Simulation summary

BaVAs2O8 in P21/c, (100) surface, ending in O over O, O and BaAs, from the bulk band edges | r2SCAN+U | surface electron affinity 4.5 eV